Crystal & Symmetry & Theory & Result \\
\hline
TiV2Ir9 & P4/mmm & r²SCAN & states at the Fermi level per eV per atom of its element (Ti 3d) 0.20; states at the Fermi level per eV per atom of its element (V 3d) 0.39; states at the Fermi level per eV per atom of its element (Ir 5d) 0.42 \\
Tl2CdPuSe4 & P2/m & r2SCAN+rVV10 & volume 27.7 Å³/atom \\
CuGaGeTe4 & I-4 & r2SCAN+rVV10 and r2SCAN & strongest infrared line 204 cm-1; strongest infrared line's intensity 219 km/mol; total infrared intensity 752 km/mol; highest polar longitudinal frequency 232 cm-1 \\
La2Pd3Zn6 & P-62m & r²SCAN & quadrupole coupling size (Pd) 163 MHz; highest NQR line (Pd) 45.2 MHz \\